We ran r2SCAN on Ti6Fe5Rh (Cmmm) and found that its Curie temperature is 557 K, its mean field temperature is 674 K and its Curie Weiss temperature is 654 K.